Computed values

compound & space group & theory & result \\
\hline
Sn$_2$HfSiO$_8$ & R3m & r²SCAN & unit cell volume (hexagonal axes, 36 atoms) 918.4 Å³; volume per atom 25.51 Å³ \\
La$_2$ScNiPt$_2$C$_4$ & Cmcm & r²SCAN & unit-cell volume 630.8 Å³; number of atoms in the cell 40; volume per atom 15.77 Å³ \\
epsilon-bismuth(III) oxide & - & HSE & volume of the conventional unit cell (Z = 4) 382.8 Å³; volume per atom 19.14 Å³ \\
BaScIn$_2$ & P4/mmm & r²SCAN & unit cell volume (4 atoms) 117.3 Å³ \\